Computed values

Calculations on ScTiIr₂ intermetallic in #123 with DFT-r2SCAN yield an imaginary part of the dielectric constant due to interband transitions at 0.5 eV of 13, an imaginary part of the dielectric constant due to interband transitions at 0.75 eV of 17, an imaginary part of the dielectric constant due to interband transitions at 1 eV of 17, an imaginary part of the dielectric constant due to interband transitions at 1.25 eV of 20, an imaginary part of the dielectric constant due to interband transitions at 1.5 eV of 23 and an imaginary part of the dielectric constant due to interband transitions at 2 eV of 28.
With DFT-r2SCAN, we obtain for ZnSc₂GeO₆ in #146 (at T = 300 K) a frequency at 50% cumulative lattice thermal conductivity for 100 nm grains of 83 cm^-1 and a frequency at 90% cumulative lattice thermal conductivity for 100 nm grains of 259 cm^-1.
With DFT-PBEsol, we obtain for Co₂Pt₅Ni₃ intermetallic in #12 ((001)-plane biaxial strain: +1.6%, cell clamped out of plane) a density of states within about 0.2 eV of the Fermi energy of 1.292 states/eV per atom, a spin polarization near the Fermi level of -59.19 %, a largest atomic spin magnetic moment of 1.955 μ_B and a mean in-plane stress σ∥ (positive = tensile) of 8.418 GPa.
With r2SCAN + SOC, we obtain for free holes in cuprite cuprous oxide (remark: The undoped crystal's own electrons and holes change the coefficient by 10 μV/K or more up to 10¹⁸ per cm³ at 600 K and up to 10¹⁹ at 900 K, and the second set's often at heavier doping and lower temperature too. Those values, of which some even have their sign reversed, hang on the gap, and on giving electrons and holes the same relaxation time. r2SCAN usually makes a gap too narrow. HSE06 gives these bands a gap of 1.92 eV) a thermopower S with 1e+18 carriers/cm³ at 900 K of -66 μV/K, a thermopower S with 1e+19 carriers/cm³ at 900 K of 463 μV/K, a thermopower S with 1e+20 carriers/cm³ at 900 K of 402 μV/K and a thermopower S with 1e+21 carriers/cm³ at 900 K of 223 μV/K.
Calculations on a (111) slab of strontium carbide-II in #15 (C-terminated, with Sr beneath) with DFT-r2SCAN yield an outward relaxation of surface C atoms relative to the slab center of -0.19 Å.
With r2SCAN+rVV10 with independent particles and HSE06's gap, where absorption reaches 1 per μm, we obtain for cesium mercury iodide (Cs₂Hg₃I₈) in #8 (geometry optimized at the r²SCAN+rVV10 level) a theoretical optical bandgap (Eg^opt) of 2.66 eV.
With DFT-r2SCAN, we obtain for PdAg₂Ga intermetallic in #69 a mean atomic volume of 16.2 A^3/atom.
With DFT-r2SCAN, we obtain for titanium chromium antimonide (Ti₁₀CrSb₅) in #97 a N(EF) of 0.78 per eV per atom.